Calculated properties

| Formula | Space group | Theory | Enthalpy of formation [eV per atom] |
|---|---|---|---|
| CrNbSe4 | P2/m | r2SCAN+rVV10 | -0.83 |